Sb4Se3S3 [Pmc21], electrons by r²SCAN + spin-orbit coupling (remark: The undoped crystal's own electrons and holes change the coefficient by 10 μV/K or more up to 10¹⁸ per cm³ at 900 K, and the second set's often at heavier doping and lower temperature too. Those values hang on the gap, and on giving electrons and holes the same relaxation time. r2SCAN usually makes a gap too narrow. HSE06 gives these bands a gap of 1.40 eV) → max. power factor/τ (T = 300 K) 11 ×10¹⁰ W/(m K² s), max. power factor/τ (T = 600 K) 21 ×10¹⁰ W/(m K² s), max. power factor/τ (T = 900 K) 27 ×10¹⁰ W/(m K² s)
orthorhombic Cu2CdGeTe2S2 [Fmm2, orthorhombic], electrons by r²SCAN + spin-orbit coupling (remark: The undoped crystal's own electrons and holes change the coefficient by 10 μV/K or more up to 10¹⁹ per cm³ at 600 K and up to 10¹⁹ at 900 K, and the second set's often at heavier doping and lower temperature too. Those values hang on the gap, and on giving electrons and holes the same relaxation time. r2SCAN usually makes a gap too narrow. HSE06 gives these bands a gap of 0.72 eV) → maximum power factor divided by relaxation time at 900 K with a Seebeck coefficient magnitude of at least 100 μV/K 18 ×10¹⁰ W/(m K² s)
monoclinic ZnMo2O7 (zinc molybdenum oxide) [P21, monoclinic], holes by r²SCAN + spin-orbit coupling → max. power factor/τ (T = 300 K) 8.2 ×10¹⁰ W/(m K² s), max. power factor/τ (T = 600 K) 8.8 ×10¹⁰ W/(m K² s), max. power factor/τ (T = 900 K) 7.5 ×10¹⁰ W/(m K² s)
tetragonal Zr-Ni-Ga-Bi compound Zr2Ni2GaBi [I-42d, tetragonal], holes by r²SCAN + spin-orbit coupling (remark: The undoped crystal's own electrons and holes change the coefficient by 10 μV/K or more up to 10¹⁹ per cm³ at 600 K and up to 10²⁰ at 900 K, and the second set's often at heavier doping and lower temperature too. Those values, of which some even have their sign reversed, hang on the gap, and on giving electrons and holes the same relaxation time. HSE06 gives these bands a gap of 0.60 eV) → max. power factor/τ (T = 300 K) 18 ×10¹⁰ W/(m K² s), max. power factor/τ (T = 600 K) 36 ×10¹⁰ W/(m K² s), max. power factor/τ (T = 900 K) 45 ×10¹⁰ W/(m K² s)
trigonal LaHfTaO6 (lanthanum hafnium tantalum oxide) [P-31c, trigonal], holes by r²SCAN + spin-orbit coupling → max. power factor/τ (T = 300 K) 17 ×10¹⁰ W/(m K² s), max. power factor/τ (T = 600 K) 25 ×10¹⁰ W/(m K² s), max. power factor/τ (T = 900 K) 29 ×10¹⁰ W/(m K² s)
trigonal CaNbVO6 (calcium niobium vanadium oxide) [P-31c, trigonal], holes by r²SCAN + spin-orbit coupling → max. power factor/τ (T = 300 K) 21 ×10¹⁰ W/(m K² s), max. power factor/τ (T = 600 K) 28 ×10¹⁰ W/(m K² s), max. power factor/τ (T = 900 K) 30 ×10¹⁰ W/(m K² s)
rhombohedral Mg2ZrSnO6 (magnesium zirconium tin oxide) [R3, rhombohedral], electrons by HSE06 + spin-orbit coupling → max. power factor/τ (T = 300 K) 11 ×10¹⁰ W/(m K² s), max. power factor/τ (T = 600 K) 30 ×10¹⁰ W/(m K² s), max. power factor/τ (T = 900 K) 44 ×10¹⁰ W/(m K² s)
monoclinic ordered ZnSnSb1.5As0.5 [C2, monoclinic], holes by HSE06 + spin-orbit coupling → max. power factor/τ (T = 300 K) 3.9 ×10¹⁰ W/(m K² s), max. power factor/τ (T = 600 K) 15 ×10¹⁰ W/(m K² s), max. power factor/τ (T = 900 K) 31 ×10¹⁰ W/(m K² s)
tetragonal LaYCu2O2Te2 [P4mm, tetragonal], electrons by r²SCAN + spin-orbit coupling → max. power factor/τ (T = 300 K) 7.3 ×10¹⁰ W/(m K² s), max. power factor/τ (T = 600 K) 21 ×10¹⁰ W/(m K² s), max. power factor/τ (T = 900 K) 37 ×10¹⁰ W/(m K² s)
trigonal Pr2O2S [P-3m1, trigonal], electrons by r²SCAN + spin-orbit coupling → max. power factor/τ (T = 300 K) 6.6 ×10¹⁰ W/(m K² s), max. power factor/τ (T = 600 K) 18 ×10¹⁰ W/(m K² s), max. power factor/τ (T = 900 K) 31 ×10¹⁰ W/(m K² s)
monoclinic ordered GeTe0.8Se0.2 [C2/m, monoclinic], holes by r²SCAN + spin-orbit coupling (remark: The undoped crystal's own electrons and holes change the coefficient by 10 μV/K or more up to 10¹⁸ per cm³ at 300 K, up to 10¹⁹ at 600 K and up to 10²⁰ at 900 K, and the second set's often at heavier doping and lower temperature too. Those values hang on the gap, and on giving electrons and holes the same relaxation time. r2SCAN usually makes a gap too narrow. HSE06 gives these bands a gap of 0.28 eV) → max. power factor/τ (T = 300 K) 27 ×10¹⁰ W/(m K² s), max. power factor/τ (T = 600 K) 77 ×10¹⁰ W/(m K² s), max. power factor/τ (T = 900 K) 130 ×10¹⁰ W/(m K² s)
monoclinic BiGa2O2(AsO4) [C2/c, monoclinic], electrons by HSE06 + spin-orbit coupling → max. power factor/τ (T = 300 K) 3.3 ×10¹⁰ W/(m K² s), max. power factor/τ (T = 600 K) 8.8 ×10¹⁰ W/(m K² s), max. power factor/τ (T = 900 K) 15 ×10¹⁰ W/(m K² s)
tetragonal ordered In2.5Ga0.5F4 [I-4, tetragonal], holes by r²SCAN + spin-orbit coupling → max. power factor/τ (T = 300 K) 16 ×10¹⁰ W/(m K² s), max. power factor/τ (T = 600 K) 17 ×10¹⁰ W/(m K² s), max. power factor/τ (T = 900 K) 18 ×10¹⁰ W/(m K² s)
tetragonal Hg4BeSe5 (mercury beryllium selenide) [I-4, tetragonal], holes by HSE06 + spin-orbit coupling → maximum power factor divided by relaxation time at 300 K with a Seebeck coefficient magnitude of at least 100 μV/K 6.0 ×10¹⁰ W/(m K² s), maximum power factor divided by relaxation time at 600 K with a Seebeck coefficient magnitude of at least 100 μV/K 21 ×10¹⁰ W/(m K² s)
Ba4TeSe3 [Pmmm], electrons by HSE06 + spin-orbit coupling → max. power factor/τ (T = 300 K) 10 ×10¹⁰ W/(m K² s), max. power factor/τ (T = 600 K) 29 ×10¹⁰ W/(m K² s), max. power factor/τ (T = 900 K) 51 ×10¹⁰ W/(m K² s)
two-layer pseudowollastonite (CaSiO3), electrons by HSE06 + spin-orbit coupling → max. power factor/τ (T = 300 K) 2.9 ×10¹⁰ W/(m K² s), max. power factor/τ (T = 600 K) 7.9 ×10¹⁰ W/(m K² s), max. power factor/τ (T = 900 K) 14 ×10¹⁰ W/(m K² s)